Simulation summary

Q: What does r2SCAN give for orthorhombic Ti3GeO8 (C222) (600 K)?
A: The lattice thermal conductivity is 5.7 W/(m K), the isotopically pure lattice thermal conductivity is 5.7 W/(m K), the lattice thermal conductivity in 100 nm grains is 4.6 W/(m K), the lattice thermal diffusivity is 1.7 mm²/s, the isochoric heat capacity is 3.38 MJ/(m³ K) and the heat capacity weighted anharmonic linewidth percent of frequency is 6.1.

Q: What does r2SCAN give for rhombohedral Ba7Pt(BO3)6 (R-3) (300 K)?
A: The lattice thermal conductivity is 1.5 W/(m K), the isotopically pure lattice thermal conductivity is 1.5 W/(m K), the lattice thermal conductivity in 100 nm grains is 1.2 W/(m K), the lattice thermal diffusivity is 0.75 mm²/s, the isochoric heat capacity is 1.96 MJ/(m³ K) and the heat capacity weighted anharmonic linewidth percent of frequency is 2.7.

Q: What does r2SCAN give for orthorhombic Mg3Nb2O8 (Cmce) (300 K)?
A: The lattice thermal conductivity is 8.9 W/(m K), the isotopically pure lattice thermal conductivity is 8.9 W/(m K), the lattice thermal conductivity in 100 nm grains is 5.5 W/(m K), the lattice thermal diffusivity is 3.5 mm²/s, the isochoric heat capacity is 2.56 MJ/(m³ K) and the heat capacity weighted anharmonic linewidth percent of frequency is 1.7.

Task: estimate the r2SCAN+U result for orthorhombic YFeO3 (Pnma) (at 300 K).
Answer: lattice thermal conductivity (a) 5.6 W/(m K), lattice thermal conductivity (b) 5.5 W/(m K) and lattice thermal conductivity (c) 6.0 W/(m K)